DFT results

Calculations on terbium rhodium iodide (Tb7RhI12) [R-3] with r2SCAN+rVV10 (remark: 4f levels left out) yield a hull distance of 0.0 meV/atom, a ρ_calc of 6.16 g/cc and a formation energy per atom including spin-orbit coupling of -1.446 eV atom⁻¹.

With r2SCAN meta-GGA, we obtain for intermetallic La2Rh2Ga3 [C2/m] an average La Bader charge of 1.35 e, an average Rh Bader charge of -1.14 e and an average Ga Bader charge of -0.14 e.